| formula | space group | case | functional | remark | result | lab value |
|---|---|---|---|---|---|---|
| BaSb | P-6m2 | - | r2SCAN+rVV10 | without LO-TO splitting | highest-frequency Γ mode without LO–TO splitting 123 cm-1 | - |
| AgCoIrO6 | P-31c | - | r2SCAN+U | - | silver 4d density of states at the Fermi energy per eV per silver atom 0.54; cobalt 3d density of states at the Fermi energy per eV per cobalt atom 0.42; iridium 5d density of states at the Fermi energy per eV per iridium atom 0.85; oxygen 2p density of states at the Fermi energy per eV per oxygen atom 0.37 | - |
| CsCdPO$_{4}$ (cesium cadmium orthophosphate) | P2$_{1}$ | - | r2SCAN | - | clamped-ion dielectric permittivity ε(∞) 2.72; ionic contribution to the dielectric constant 4.63; real part of the refractive index 1.65; n$_{max}$ − n$_{min}$ 0.022; sub-bandgap reflectance 0.060; clamped-ion polarisability 10.8 Å³ per formula unit | - |
| NbV$_{2}$Co$_{9}$ | P4/mmm | - | r2SCAN | - | saturation magnetisation μ_0M_s 0.48 T; spin polarization P at the Fermi energy -91 % | - |
| SrZnIn | P6$_{3}$/mmc | - | r2SCAN | - | Drude plasma frequency 4.80 eV; root-mean-square Fermi velocity 6.80 ×10⁵ m/s; figure of merit ρ$_{0λ}$ 15.5 ×10⁻¹⁶ Ω m²; lowest Drude plasma frequency 3.97 eV; largest principal value of ω$_{p}$ 6.12 eV; resistivity–mean free path product along the best axis 10.1 ×10⁻¹⁶ Ω m² | - |
| Al$_{7}$BN$_{8}$ | Cm | at a temperature of 600 K | r2SCAN | - | frequency at 50% cumulative lattice thermal conductivity 154 cm-1; frequency at 90% cumulative lattice thermal conductivity 348 cm-1 | - |
| Co2PuCl8 | P-1 | - | r2SCAN+U+rVV10 | - | theoretical bandgap energy 0.85 eV | - |
| K$_{2}$TiF$_{6}$ (potassium hexafluorotitanate(IV)) | P-3m1 | conduction-band electrons | HSE06 + SOC | The electrons are so heavy that they may hop rather than move in bands, which the calculation assumes | 900 K Seebeck coefficient when doped to 1e+18 carriers per cubic centimeter -922 μV K⁻¹; 900 K Seebeck coefficient when doped to 1e+19 carriers per cubic centimeter -723 μV K⁻¹; 900 K Seebeck coefficient when doped to 1e+20 carriers per cubic centimeter -525 μV K⁻¹; 900 K Seebeck coefficient when doped to 1e+21 carriers per cubic centimeter -325 μV K⁻¹ | - |
| Zn$_{2}$MnSnO$_{6}$ | P1 | - | r2SCAN+U+rVV10 | - | largest atom-resolved magnetic moment 2.65 Bohr magnetons; saturation magnetisation μ_0M_s 0.00 T; E(lowest non-FM order) − E(FM) -3 meV per magnetic atom | - |
| AcGa | Cmcm | - | r2SCAN | - | N(E$_{F}$) 0.53 per eV per atom | - |
| SrSnV$_{2}$O$_{8}$ | P-3m1 | - | r2SCAN | - | tin 5s occupation number per atom 0.5; mean energy of the filled tin 5s states measured from the valence band edge -6.65 eV; tin 5p occupation number per atom 0.8; mean energy of the filled tin 5p states measured from the valence band edge -4.23 eV; vanadium 3d occupation number per atom 2.9; mean energy of the filled vanadium 3d states measured from the valence band edge -2.94 eV | - |
| zinc-blende boron nitride | - | - | DD-r2SCANH | - | theoretical bandgap energy 6.59 eV | band gap 6.17 eV (cubic, single crystal, indirect, derived from free exciton emission, cathodoluminescence) |
| Ag$_{2}$BiSbTe$_{4}$ | P2/m | - | HSE06 | - | theoretical bandgap energy 0.00 eV | - |
| TaRh4Al5 | P4/mmm | - | r2SCAN | metallic, and in good metals electrons carry most of the heat | Wiedemann–Franz electronic thermal conductivity at 300 K 55 W m-1 K-1; bulk-to-shear modulus ratio 1.85; longitudinal elastic wave velocity (v$_{l}$) 6.31 km/s; v$_{t}$ 3.54 km/s; average acoustic velocity 3.94 km/s; θ$_{Debye}$ 488 K; minimum lattice thermal conductivity 1.3 W m-1 K-1 | - |
| Ag4NiIn3 | P2/m | - | r2SCAN | doubtful: it includes the strain energy of another functional's geometry | ΔE$_{f}$ 0.02 eV/atom | - |
| WSSe | Pm | nanosheet, 1-layer-thick film | rev-vdW-DF2 | - | surface ionization potential 5.60 eV | - |
| Cmcm FeAl6(100) on F-43m SiC(110) | - | - | r2SCAN+rVV10 with HSE06 band edges | this method failed a lab check: a barrier's change between two metals on one substrate | Φ$_{Bn}$ 0.44 eV; Φ$_{Bp}$ 1.79 eV | - |
| Pt$_{3}$Cu$_{7}$ | C2/m | - | r2SCAN | - | ΔE$_{f}$ -0.15 eV/atom | - |
| 6R-lead diiodide | R-3m | - | r2SCAN+rVV10 | - | ab-plane hole mass 1.3 m0; m$_{h}$* along c 0.75 m0 | - |
| CoPt$_{3}$ | C2/m | (001) plane strained biaxially by +3.6%, remaining dimensions unchanged | HSE12s | - | theoretical bandgap energy 0.00 eV | - |
| Zr2P4O13S | C2 | (110) surface | r2SCAN+rVV10 | - | specific surface energy 0.73 J/m² | - |
| RbCdTiCl$_{6}$ | Cc | - | r2SCAN+U+rVV10 shifted to the HSE06 gap | - | theoretical absorption onset relative to the band gap 0.23 eV; direct-transition absorption onset at α = 10 × 10⁴ cm⁻¹ 4.85 eV; direct-transition absorption coefficient α(589 nm) 0.00 per μm; photovoltaic efficiency limit of a 0.5 μm film from direct optical transitions 2.4 % | - |
| CdZn4Se3Te2 | R3m | - | Stillinger-Weber (force field) | - | elastic stiffness constant C$_{44}$ 22.07 GPa; Poisson's ratio (Hill) 0.319; aggregate compressional wave velocity V$_{P}$ 4.313 km/s; transverse wave speed c$_{T}$ in a polycrystalline solid 2.224 km/s; Debye temperature (elastic) 250.8 K | - |
| BaCuH$_{3}$ | Cmc2$_{1}$ | - | r2SCAN | - | average net Bader charge per Ba atom 1.43 e; average net Bader charge per Cu atom 0.16 e; average net Bader charge per H atom -0.53 e | - |